bismuth tin telluride BiSnTe (space group P3̄m1); r2SCAN+rVV10; volume per atom: 34.2 Å^3/atom
TlSe-type InGaSe2 (space group I4/mcm); HSE06 hybrid DFT; computed Eg: 0.22 eV
P₂BrCl₇ (space group Cm); r2SCAN+D4; volume per atom: 29.7 Å^3/atom
wurtz-stannite Li₂CdGeO₄; r2SCAN meta-GGA; computed Eg: 3.09 eV